Calculated properties

r²SCAN gives CuGa2AsS2 (I-4m2) an energy above the hull (EAH) of 39 meV atom⁻¹, a cohesive energy per atom of 3.65 eV per atom and a volumetric mass density of 4.74 g/cm^3.